Computed values

- orthorhombic scandium monogermanide (ScGe) in Cmcm, element: Ge: PBEsol, harmonic root-mean-square displacement of Ge along one axis at 298 K by PBEsol 0.076 Å